Computed values

Compound  Symmetry  Theory  Result
TcI2Cl2  P2/c, no. 13  r²SCAN  volume of the conventional unit cell (Z = 2) 329.4 Å³
TiTaN2  P-6, no. 174  SevenNet-0 (machine-learned potential)  volume of the conventional unit cell (12 atoms) 132.3 Å³
Al2Y2Rb2OS6  P-31m, no. 162  r²SCAN  volume of the conventional unit cell (Z = 1) 310.7 Å³; volume per atom 23.90 Å³
GaNbHfC  P-3m1, no. 164  HSE06  volume of the conventional unit cell 122.1 Å³; number of formula units Z 2
ZrSrO2S  P4mm, no. 99  r²SCAN  volume of the conventional unit cell 92.70 Å³; number of formula units Z 1
Tl2Ba2O5  Ima2, no. 46  r²SCAN  volume of the conventional unit cell (Z = 4) 657.6 Å³
Zr3N4  Fd-3m  PET-OMat-S+D3(BJ) (machine-learned potential)  volume of the conventional unit cell (56 atoms) 753.5 Å³; volume per atom 13.46 Å³
PdHgCs2F6  Fm-3m, no. 225  r²SCAN  volume of the conventional unit cell (Z = 4) 719.6 Å³
Y6Cu4AgAu  I4/mmm  WC  volume of the conventional unit cell 497.5 Å³; number of atoms in the cell 24
NiYSb  F-43m, no. 216  PET-OMat-S (machine-learned potential)  volume of the conventional unit cell 256.6 Å³; number of atoms in the cell 12
Ge2Sn5C  Amm2, no. 38  r²SCAN+SOC  volume of the conventional unit cell (16 atoms) 436.4 Å³
AlGaMnCr3  P4mm, no. 99  PBEsol  volume of the conventional unit cell 71.92 Å³; number of formula units Z 1; volume per atom 11.99 Å³
AlGa2Ni2  P-3m1, no. 164  PBEsol  volume of the conventional unit cell (5 atoms) 67.20 Å³; volume per atom 13.44 Å³
Cu4AuPd5  Amm2, no. 38  PBEsol  volume of the conventional unit cell (20 atoms) 270.8 Å³
SrAgTeF  P4/nmm  r²SCAN+rVV10  volume of the conventional unit cell (8 atoms) 178.6 Å³
Mo2Ta4Zr2Si3Ge  C2, no. 5  PET-OMAD-S (machine-learned potential)  volume of the conventional unit cell 390.7 Å³; number of formula units Z 2
yttrium disulfide  C2/m, no. 12  HSE06  volume of the conventional unit cell 274.0 Å³; number of formula units Z 4
CrVB4  Pmma, no. 51  MACE-MPA-0 (machine-learned potential)  volume of the conventional unit cell (12 atoms) 92.19 Å³
Al3Ir2NiTi2Sc  Amm2, no. 38  r²SCAN  volume of the conventional unit cell 274.1 Å³; number of atoms in the cell 18; volume per atom 15.23 Å³
CsAsO2  P63/mmc  PBEsol  volume of the conventional unit cell (Z = 2) 131.6 Å³
W4Gd2O15  P2_1/c, no. 14  r²SCAN+U  volume of the conventional unit cell 686.3 Å³; number of formula units Z 2; volume per atom 16.34 Å³
VCrCoO5  C2/c, no. 15  r²SCAN  volume of the conventional unit cell (32 atoms) 363.5 Å³; volume per atom 11.36 Å³
Y3SbTe2  Immm, no. 71  r²SCAN+rVV10  volume of the conventional unit cell 350.2 Å³; number of formula units Z 2; volume per atom 29.18 Å³
calcium nitride chloride  R-3m, no. 166  r²SCAN  volume of the conventional unit cell (hexagonal axes, 12 atoms) 227.2 Å³
TiCrCuO4  P31m, no. 157  r²SCAN+U  volume of the conventional unit cell 672.8 Å³; number of atoms in the cell 63
TiSi2O6  C2, no. 5  PBE  volume of the conventional unit cell 275.3 Å³; number of formula units Z 2
RuZr6TeSe  P-6, no. 174  HSE06  volume of the conventional unit cell (Z = 1) 184.7 Å³
Cu3Ni3Ti2  R32, no. 155  EAM (force field)  volume of the conventional unit cell (hexagonal axes, 24 atoms) 316.8 Å³; volume per atom 13.20 Å³
Pd5Hg4  I4/mmm, no. 139  MACE-MPA-0 (machine-learned potential)  volume of the conventional unit cell (Z = 2) 326.6 Å³
Al5Pd4Sr2  Pnma, no. 62  r²SCAN  volume of the conventional unit cell 868.1 Å³; number of atoms in the cell 44
InLiOTe  Pmm2, no. 25  LDA  volume of the conventional unit cell 80.24 Å³; number of formula units Z 1
Pb2Zr2Ni3O8  I4/mmm  PBEsol  volume of the conventional unit cell (Z = 2) 413.1 Å³